DFT results

r2SCAN gives Zn2GdLaAs2O2 [#99] a Gd–O nearest-neighbor distance of 2.29 Å, a La–O nearest-neighbor distance of 2.38 Å and a Zn–As nearest-neighbor distance of 2.55 Å.
r2SCAN predicts that V8W3Al [R3m] has a shortest V–V distance of 2.44 Å, a V–W nearest-neighbor distance of 2.87 Å and a V–Al nearest-neighbor distance of 2.88 Å.